DFT results

r²SCAN+rVV10 predicts that NbNi2Se3 in P21/m has a Ni–Se nearest-neighbor distance of 2.34 Å and a Nb–Se nearest-neighbor distance of 2.50 Å.
r2SCAN predicts that TaNiAu in Imm2, #44 has a Ta–Ni nearest-neighbor distance of 2.67 Å and a Ta–Au nearest-neighbor distance of 2.68 Å.
r2SCAN gives Fr₂AgGaF₆ in Fm3̄m, #225 a Ga–F nearest-neighbor distance of 1.92 Å, an Ag–F nearest-neighbor distance of 2.54 Å and a Fr–F nearest-neighbor distance of 3.16 Å.
r2SCAN gives LaAu11Al in C2/m an Au–Al nearest-neighbor distance of 2.61 Å, a closest Au–Au contact distance of 2.75 Å and a La–Au nearest-neighbor distance of 3.28 Å.
r²SCAN+rVV10 predicts that Ba₆Pt₂P in C2/m, #12 has a Ba–Pt nearest-neighbor distance of 3.10 Å and a Ba–P nearest-neighbor distance of 3.15 Å.
r2SCAN gives LaMgIn5 in P4/mmm a Mg–In nearest-neighbor distance of 2.94 Å, a closest In–In contact distance of 3.15 Å and a La–In nearest-neighbor distance of 3.35 Å.
r2SCAN predicts that Ba₂EuPuO₆ in P2₁/c, #14 has a Pu–O nearest-neighbor distance of 2.14 Å, a Eu–O nearest-neighbor distance of 2.30 Å and a Ba–O nearest-neighbor distance of 2.69 Å.
r2SCAN gives CoPtSi₄ in P4/mmm, #123 a Co–Si nearest-neighbor distance of 2.31 Å and a Pt–Si nearest-neighbor distance of 2.48 Å.
r2SCAN predicts that VPd5Pt5 in P1 has a V–Pd nearest-neighbor distance of 2.67 Å, a V–Pt nearest-neighbor distance of 2.67 Å, a Pd–Pt nearest-neighbor distance of 2.69 Å and a closest Pt–Pt contact distance of 2.74 Å.
r2SCAN gives MgCuIn₂ in P4mm, #99 a Mg–Cu nearest-neighbor distance of 2.73 Å, a Cu–In nearest-neighbor distance of 2.79 Å and a closest In–In contact distance of 3.11 Å.
r²SCAN+rVV10 predicts that Sr₂AgBi in Fm3̄m, #225 has a Sr–Ag nearest-neighbor distance of 3.45 Å and a Sr–Bi nearest-neighbor distance of 3.45 Å.
r2SCAN gives LaTm₃S₆ in P2₁/m, #11 a Tm–S nearest-neighbor distance of 2.62 Å and a La–S nearest-neighbor distance of 2.94 Å.
r2SCAN gives RhPd₂ in Immm, #71 a closest Pd–Pd contact distance of 2.72 Å and a closest Rh–Rh contact distance of 2.74 Å.
r2SCAN gives Mg₂Pd₃Ga in Cmmm, #65 a Pd–Ga nearest-neighbor distance of 2.62 Å and a Mg–Pd nearest-neighbor distance of 2.68 Å.
r²SCAN+U predicts that MgMn₃(P₂O₇)₂ in P2₁/c, #14 has a P–O nearest-neighbor distance of 1.50 Å, a Mn–O nearest-neighbor distance of 2.09 Å and a Mg–O nearest-neighbor distance of 2.12 Å.
r²SCAN+rVV10 predicts that Ba₂NiAs₃ in Fmmm, #69 has a Ni–As nearest-neighbor distance of 2.25 Å and a Ba–As nearest-neighbor distance of 3.33 Å.
r2SCAN predicts that Hf₈Co₂Pt in C2/m, #12 has a Hf–Co nearest-neighbor distance of 2.38 Å and a Hf–Pt nearest-neighbor distance of 2.78 Å.
r2SCAN gives NdMn12 in I-4m2 a closest Mn–Mn contact distance of 2.53 Å and a Nd–Mn nearest-neighbor distance of 3.19 Å.
r2SCAN predicts that CoSnSb in F-43m has a Co–Sb nearest-neighbor distance of 2.68 Å and a Co–Sn nearest-neighbor distance of 2.68 Å.
r2SCAN predicts that CaMn4P12 in Im-3 has a closest P–P contact distance of 2.28 Å, a Mn–P nearest-neighbor distance of 2.32 Å and a Ca–P nearest-neighbor distance of 3.05 Å.
r2SCAN gives SnP3O9 in P-6c2 a P–O nearest-neighbor distance of 1.49 Å and a Sn–O nearest-neighbor distance of 2.21 Å.
r2SCAN gives Sr₂CaZn in Imm2, #44 a Ca–Zn nearest-neighbor distance of 3.11 Å and a Sr–Zn nearest-neighbor distance of 3.29 Å.
r²SCAN+rVV10 predicts that KCdSeF in P6₃mc, #186 has a Cd–F nearest-neighbor distance of 2.18 Å, a K–F nearest-neighbor distance of 2.60 Å and a Cd–Se nearest-neighbor distance of 2.62 Å.
r2SCAN gives CaMgAg₄In₂ in R3̄m, #166 a Mg–Ag nearest-neighbor distance of 2.76 Å, an Ag–In nearest-neighbor distance of 2.87 Å and a Ca–Ag nearest-neighbor distance of 3.06 Å.
r2SCAN gives ZrTiCS in P6̄m2, #187 a Ti–C nearest-neighbor distance of 2.19 Å, a Zr–C nearest-neighbor distance of 2.30 Å, a Ti–S nearest-neighbor distance of 2.54 Å and a Zr–S nearest-neighbor distance of 2.67 Å.
r²SCAN+U predicts that ZnGe2VO6 in P21/c has a Ge–O nearest-neighbor distance of 1.72 Å, a Zn–O nearest-neighbor distance of 1.96 Å and a V–O nearest-neighbor distance of 2.10 Å.
r2SCAN predicts that Fe₅Pd₂Pt₅ in C2/m, #12 has a Fe–Pt nearest-neighbor distance of 2.57 Å and a Fe–Pd nearest-neighbor distance of 2.63 Å.
r2SCAN gives arsenopyrite FeAsS a Fe–S nearest-neighbor distance of 2.17 Å and an As–S nearest-neighbor distance of 2.37 Å.
r2SCAN gives Ba2CuZnO4 in P4/mmm a Zn–O nearest-neighbor distance of 1.75 Å, a Cu–O nearest-neighbor distance of 1.94 Å and a Ba–O nearest-neighbor distance of 2.71 Å.
r2SCAN gives LaCuGe₃ in Cmmm, #65 a Cu–Ge nearest-neighbor distance of 2.39 Å, a closest Ge–Ge contact distance of 2.44 Å and a La–Ge nearest-neighbor distance of 3.21 Å.
r²SCAN+rVV10 predicts that Rb₂RuCl₂F₄ in C2/m, #12 has a Ru–F nearest-neighbor distance of 1.89 Å, a Ru–Cl nearest-neighbor distance of 2.33 Å and a Rb–F nearest-neighbor distance of 2.90 Å.
r2SCAN gives ErAgSe₂ in P2₁2₁2₁, #19 an Ag–Se nearest-neighbor distance of 2.71 Å and an Er–Se nearest-neighbor distance of 2.82 Å.